Calculated properties

| Compound | Space group | Theory | Electronic specific heat coefficient C_el/T [mJ/(mol K²)] |
|---|---|---|---|
| Fe2 Rh1 Ru1 Si4 Sr2 | C222 | PBEsol+DMFT | 24.95 |